Computed values

Cs3Mn2F9 [C2]
functional: r²SCAN+U+rVV10
remark: the magnetic order is undecided
maximum local moment m_max: 3.22 μ_B
net magnetization: 0.39 T
magnetic energy difference ΔE = E_other − EFM (lowest-energy other order): 0.0 meV per magnetic atom

FeSbO4 [I4_1md]
functional: r²SCAN+rVV10
maximum local moment m_max: 3.87 μ_B
net magnetization: 0.00 T
magnetic energy difference ΔE = E_other − EFM (lowest-energy other order): -154 meV per magnetic atom

LuNpO4 [P4/mmm]
functional: r²SCAN
remark: the magnetic order is undecided
maximum local moment m_max: 1.91 μ_B
net magnetization: 0.32 T
magnetic energy difference ΔE = E_other − EFM (lowest-energy other order): 1 meV per magnetic atom

MnPb4 [P-3m1]
functional: r²SCAN
maximum local moment m_max: 4.33 μ_B
net magnetization: 0.00 T
magnitude of the spin polarisation P at the Fermi energy: 0.0 %
magnetic energy difference ΔE = E_other − EFM (lowest-energy other order): -10 meV per magnetic atom